GeNdSc (#139) by r²SCAN → net magnetic moment 4.08 μB per formula unit
BGa3Ti5 (#193) by r²SCAN → net magnetic moment 0.00 μB per formula unit
Cs2I4Pt (#123) by r²SCAN → net magnetic moment 0.00 μB per formula unit
CsF6KMo2 (#216) by r²SCAN+U (remark: the magnetic order is undecided) → net magnetic moment 2.0 μB per formula unit
AlCaGa (#62) by r²SCAN → net magnetic moment 0.00 μB per formula unit
CuMg2O4Pb (#25) by HSE06 (remark: another spin order may be lower) → net magnetic moment 0.99 μB per formula unit
Ca3Li5Zn2 (#127) by r²SCAN → net magnetic moment 0.00 μB per formula unit
Fe2GeZn2 (#164) by LDA+SOC (remark: another spin order may be lower) → net magnetic moment 3.51 μB per formula unit
B3LuO6 (#194) by PBE → net magnetic moment 0.00 μB per formula unit
Cr5Se6Ti (#162) by LDA (remark: doubtful; another spin order may be lower) → net magnetic moment 14.83 μB per formula unit
Cs2F (#164) by vdW-DF3-opt2 → net magnetic moment 0.00 μB per formula unit
CrFO4S (#15) by r²SCAN+U → net magnetic moment 0.00 μB per formula unit